{"formula": "Sn3GeO5", "sg": "#4", "xc": "DFT (r2SCAN)", "formation energy per atom [eV atom⁻¹]": -1.47}
{"formula": "SnTe3", "sg": "#63", "xc": "DFT (LDA)", "remark": "doubtful: it relaxed to a cell whose proportions differ from the given one's by over 8%", "formation energy per atom [eV atom⁻¹]": -0.08}
{"formula": "Zr2Co2Al", "sg": "Immm", "xc": "DFT (r2SCAN)", "formation energy per atom [eV atom⁻¹]": -0.38}
{"formula": "CsPrCdTe3", "sg": "#63", "xc": "MACE-MPA-0 (machine-learned potential)", "formation energy per atom [eV atom⁻¹]": -1.14}
{"formula": "YMn0.75Cr0.25O3", "sg": "#62", "case": "disordered solid solution", "xc": "r2SCAN+U", "formation energy per atom [eV atom⁻¹]": -3.08}
{"formula": "La4AuGa", "sg": "#123", "xc": "WC", "formation energy per atom [eV atom⁻¹]": -0.40}
{"formula": "Y2Pt4CuSb3", "sg": "#115", "xc": "DFT (r2SCAN)", "formation energy per atom [eV atom⁻¹]": -0.78}
{"formula": "ZrRuAl2", "sg": "#216", "xc": "vdW-DF3-opt1", "formation energy per atom [eV atom⁻¹]": -0.51}
{"formula": "nickel oxide", "sg": "#225", "xc": "revPBE+D3", "remark": "D3 may have made this false", "formation energy per atom [eV atom⁻¹]": -0.58, "experiment": "formation enthalpy -58.4 kcal/mol (NaCl type, 298 K)"}
{"formula": "ScHf4Ti", "sg": "#5", "xc": "DFT (r2SCAN)", "formation energy per atom [eV atom⁻¹]": 0.02}
{"formula": "VPdCu", "sg": "P4/nmm", "xc": "DFT (r2SCAN)", "formation energy per atom [eV atom⁻¹]": -0.13}
{"formula": "LaTa2Ir2", "sg": "#139", "xc": "vdW-DF2", "formation energy per atom [eV atom⁻¹]": -0.71}
{"formula": "Ir2NbSi", "sg": "#63", "xc": "DFT (r2SCAN)", "formation energy per atom [eV atom⁻¹]": -0.75}
{"formula": "ScPt8", "sg": "#139", "xc": "r2SCAN+SOC", "formation energy per atom [eV atom⁻¹]": -0.49}
{"formula": "Co4AlIn2Ge", "sg": "#47", "xc": "DFT (PBEsol)", "formation energy per atom [eV atom⁻¹]": -0.06}
{"formula": "Na2Li3IrO6", "sg": "#12", "xc": "DFT (r2SCAN)", "formation energy per atom [eV atom⁻¹]": -1.53}